Ni3 Rh1 V1 [Cm] / DFT (r2SCAN) / net magnetic moment μ: 0.33 μ_B/atom
Li4 Nb3 O12 Ta1 [R3], point defect Ta(Nb), 3a (0, 0, 0.11) / hybrid DFT (HSE06) / (4+/2+) level relative to the valence band maximum: 0.94 eV / (4+/2+) level's depth below the conduction band minimum: 4.18 eV / (2+/0) level relative to the valence band maximum: 0.99 eV / (2+/0) level's depth below the conduction band minimum: 4.13 eV
alpha-B2O3 [P3121] / hybrid DFT (HSE06) / computed band gap Eg: 8.46 eV [expt.: band gap 9.0 eV (α, hexagonal)]
KF(100) deposited on Si(110), coincidence cell 2 / r2SCAN+rVV10 / ideal work of separation (W_sep): 0.549 J/m2 / shortest interatomic distance across the interface: 1.70 Å / interface dipole: -3.11 eV
Cr1 N2 Zn1 [I-42d] / DFT (r2SCAN) / spectral position of the reflectivity minimum: 430 nm / reflectance at the dip minimum: 23 %
K2 Mg2 O6 Po1 [C2/m] / DFT (r2SCAN) / average Bader charge of K: 0.85 e / average Bader charge of Mg: 1.75 e / average Bader charge of Po: 2.92 e / average Bader charge of O: -1.36 e
Ga9 Rh4 Sc11 [Cmmm] / DFT (r2SCAN) / cell volume per atom: 18.2 Å³/atom
NbVAl [Imma] / DFT (r2SCAN) / Vzz(Nb): -1.97 ×10²¹ V/m² / niobium electric field gradient (EFG) asymmetry parameter: 0.23 / magnitude of the Nb quadrupole coupling constant: 15.2 MHz / highest-frequency Nb NQR line: 2.52 MHz / Vzz(V): 2.85 ×10²¹ V/m² / vanadium electric field gradient (EFG) asymmetry parameter: 0.47
L1₂-ordered Pt3Ag / DFT (r2SCAN) / average QTAIM atomic volume of Pt: 16.4 Å^3 / average QTAIM atomic volume of Ag: 13.3 Å^3
Y3CoAl3Sn2 [P-62m] / DFT (r2SCAN) / E_form: -0.66 eV per atom
B6 Ba3 Ge2 O16 [P-1] / r2SCAN shifted to the HSE06 gap / n(589 nm) at 18° from the b axis: 1.70 / index of refraction at 589 nm along a principal axis tilted 46° from a: 1.72 / refractive index (589 nm, 44° from c): 1.73
I-42m Zr3GeO8(001) on Fm-3m ScN(100) / r2SCAN+rVV10 with HSE06 band edges / Ev(Zr3GeO8) - Ev(ScN): -2.91 eV / Ec(Zr3GeO8) - Ec(ScN): 1.88 eV
CdCl2-type CdBr2 [R-3m] / hybrid DFT (HSE06) / ε∞: 3.77 / index of refraction: 1.94 / birefringence: 0.154 / sub-gap reflectivity R: 0.102 / electronic polarizability volume: 9.89 Å³ per formula unit [expt.: refractive index 1.866 (at 589 nm, least principal value)]
Ba3 Ge2 P4 [C2/c] / hybrid DFT (HSE06) / computed band gap Eg: 1.14 eV
Al4 Nb1 Pt2 Ta2 [C222], at 4 GPa / SG4 / N(E) within ~0.2 eV of EF: 0.825 states/eV per atom
LiTiNO [P-6m2] / DFT (LDA) / lowest zone-centre optic mode frequency (negative when imaginary): -134.1 cm-1